DFT results

r2SCAN meta-GGA run on Ni2CuAl [I4/mmm] finished: volume of the unit cell (8 atoms) = 89.99 Å³, volume per atom = 11.25 Å³
r2SCAN meta-GGA run on Ga2PtIr2TaHf2Li3Si [Cm, No. 8] finished: volume of the unit cell (Z = 2) = 354.2 Å³
DFT-LDA run on TiVNbN3 [P3m1] finished: volume of the unit cell (Z = 1) = 55.48 Å³, volume per atom = 9.246 Å³
PET-MAD-S 1.6+D3(BJ) (machine-learned potential) run on calcium iodide [P-3m1, No. 164] finished: volume of the unit cell = 120.3 Å³, number of atoms in the cell = 3
r2SCAN meta-GGA run on NiCoSc4Mg4 [Cmmm, No. 65] (remark: doubtful) finished: volume of the unit cell (20 atoms) = 404.3 Å³, volume per atom = 20.22 Å³
r2SCAN meta-GGA run on FeCu2Ca3N4 [Pmmm, No. 47] finished: volume of the unit cell (10 atoms) = 141.8 Å³
r²SCAN+rVV10 run on In4GaAs5 [R3m] finished: volume of the unit cell (hexagonal axes) = 810.6 Å³, number of formula units Z = 3
DFT (PBEsol) run on NbRb2SeI2Br3 [Fmm2, No. 42] finished: volume of the unit cell = 1234 Å³, number of formula units Z = 4
r2SCAN meta-GGA run on Nb4MgLi2O8 [P2/m, No. 10] finished: volume of the unit cell = 155.1 Å³, number of atoms in the cell = 15
PET-OMat-S (machine-learned potential) run on CuTiTa [P4/nmm, No. 129] finished: volume of the unit cell = 94.46 Å³, number of atoms in the cell = 6, volume per atom = 15.74 Å³
PBE+D3 run on phenacite-type germanium nitride finished: volume of the unit cell (Z = 2) = 175.3 Å³
OFR2 run on molybdenum monocarbide [P63/mmc, No. 194] finished: volume of the unit cell (Z = 2) = 47.73 Å³